Simulation summary

With r2SCAN, we obtain for ordered Mg₀.₅Zn₀.₅Se₀.₇₅S₀.₂₅ in C2, #5 an avg. distance from Se to its 4 NNs of 2.511 angstrom and an avg. distance from S to its 4 NNs of 2.409 angstrom. Calculations on V3Se2S2 in Cm with r2SCAN yield an avg. distance from Se to its 4 NNs of 2.518 angstrom and an avg. distance from S to its 4 NNs of 2.418 angstrom.